DFT results

P-3m1 MgCl₂ (0001)/Pm-3m KHgF₃ (110) heterojunction
functional: r²SCAN+rVV10 with HSE06 band edges
valence offset (film less substrate): -2.12 eV
conduction offset (film less substrate): 2.72 eV

I-42d AgAlSe₂ (101)/P4/nmm LaOF (100) heterojunction
functional: r²SCAN+rVV10 with HSE06 band edges
valence offset (film less substrate): 1.34 eV
conduction offset (film less substrate): -2.74 eV